According to r2SCAN+rVV10, AsTe (P21/c) has a cell volume of 248.9 Å³, a number of atoms in the cell of 8 and a volume per atom of 31.11 Å³.
At the r2SCAN meta-GGA level, SrZnC2O6 (R-3) shows a cell volume (hexagonal axes) of 346.7 Å³, a number of atoms in the cell of 30 and a volume per atom of 11.56 Å³.
According to r2SCAN+D3, Cd3AlSbTe3 (#160) has a cell volume (hexagonal axes, 24 atoms) of 792.2 Å³.
At the MACE-MPA-0 (machine-learned potential) level, LaZrCo2Ge2 (#164) shows a cell volume (Z = 1) of 111.7 Å³.
According to PET-OMAD-S (machine-learned potential), Cd4SnGe3As8 (#119) has a cell volume (32 atoms) of 828.2 Å³.
At the r2SCAN+rVV10 level, ThSbTe (I4/mmm) shows a cell volume of 357.0 Å³ and a number of formula units Z of 4.
According to r2SCAN+rVV10, Fe4S3 (I4/mmm) has a cell volume (Z = 2) of 199.9 Å³.
According to r2SCAN meta-GGA, Co4Hf3Ga (Im-3m) has a cell volume of 236.9 Å³ and a number of formula units Z of 2.
At the SevenNet-0 (machine-learned potential) level, Cs3TeO4F (P-43m) shows a cell volume of 248.9 Å³ and a number of formula units Z of 1.
According to DFT (PBE), Mg6SiSnGe (#44) has a cell volume of 417.4 Å³ and a number of formula units Z of 2.
According to PET-OMat-S (machine-learned potential), Sn3Zn2SeTe4 (R3m) has a cell volume (hexagonal axes) of 902.5 Å³ and a number of formula units Z of 3.
According to r2SCAN+U, Sr2Mn(PO4)(P2O7) (P21/c) has a cell volume (68 atoms) of 862.2 Å³.
According to r2SCAN meta-GGA, Na2CdSbH (#123) has a cell volume (Z = 1) of 97.90 Å³ and a volume per atom of 19.58 Å³.
At the PET-OMat-S (machine-learned potential) level, LiInW2O8 (#15) shows a cell volume of 582.2 Å³ and a number of atoms in the cell of 48.
At the SevenNet-0+D3(BJ) (machine-learned potential) level, Ca2HgO3 (P-3m1) shows a cell volume (6 atoms) of 84.61 Å³.
At the PET-MAD-S 1.6 (machine-learned potential) level, HP3-SiS2 shows a cell volume of 268.3 Å³ and a number of atoms in the cell of 12.
At the DFT (PBE) level, TaOs2Al (Fm-3m) shows a cell volume of 238.8 Å³ and a number of atoms in the cell of 16.
According to r2SCAN meta-GGA, BaAg2Pb2 (I4/mmm) has a cell volume of 290.1 Å³, a number of formula units Z of 2 and a volume per atom of 29.01 Å³.
According to EAM (force field), Co5Pt6Ni (Immm) has a cell volume of 308.1 Å³ and a number of atoms in the cell of 24.
According to DFT-LDA, TiTaV2Ge2 (P4mm) has a cell volume of 87.08 Å³ and a number of formula units Z of 1.
According to r2SCAN+rVV10, cubic vacancy-ordered double perovskite Rb2TeI6 has a cell volume (Z = 4) of 1552 Å³.
According to r2SCAN+rVV10, WMo2O9 (#11) has a cell volume (24 atoms) of 295.2 Å³.
At the PET-OMAD-S (machine-learned potential) level, W2Mo (#69) shows a cell volume of 187.1 Å³ and a number of atoms in the cell of 12.
At the PET-OMat-S (machine-learned potential) level, IrPdNi2Si4 (#6) shows a cell volume (Z = 1) of 107.7 Å³.